First-principles data

MnFeP₂O₆ in Cm by PBEsol+U (remark: another spin order may be lower) => magnetic moment 9.34 μB per formula unit
Sc₂Ir₅BeB₂ in P4/mbm by r2SCAN meta-GGA => magnetic moment 0.00 μB per formula unit
Bi4Ge3O12 in I-43d by HSE06 hybrid DFT => magnetic moment 0.00 μB per formula unit
VSn4S9Se in P3m1 by HSE03 (remark: another spin order may be lower) => magnetic moment 1.00 μB per formula unit
Ca₆VSO₇ in F4̄3m by DFT-LDA (remark: another spin order may be lower) => magnetic moment 1.00 μB per formula unit
B2 ZrCo by DFT (PBEsol) => magnetic moment 0.25 μB per formula unit
CrMoAg₆S₈ in Amm2 by r2SCAN meta-GGA (remark: another spin order may be lower) => magnetic moment 2.00 μB per formula unit
Ti₄Co₃Ni₉ in P6̄m2 by r2SCAN meta-GGA => magnetic moment 2.71 μB per formula unit
Cs₃SbS₂F₄ in P3m1 by r2SCAN+rVV10 => magnetic moment 0.00 μB per formula unit
Cs₃V₂O₃(O₂)F₅ in P1̄ by r2SCAN meta-GGA => magnetic moment 0.00 μB per formula unit
Fe₂CoNi₂ in I4mm by AM05 (remark: another spin order may be lower) => magnetic moment 7.71 μB per formula unit
Ba₃Nb₃O₆(BO₃)₂ in P6̄2m by r2SCAN meta-GGA (remark: the magnetic order is undecided) => magnetic moment 3.0 μB per formula unit
Rb₂ZnF₆ in Fm3̄m by r2SCAN meta-GGA => magnetic moment 0.00 μB per formula unit
Co12Pt17 in I-43m by r2SCAN meta-GGA => magnetic moment 31.90 μB per formula unit
Fe₂MnAl in I4/mmm by r2SCAN meta-GGA => magnetic moment 0.00 μB per formula unit
InVO₂ in C2/m by r2SCAN meta-GGA (remark: the magnetic order is undecided) => magnetic moment 1.8 μB per formula unit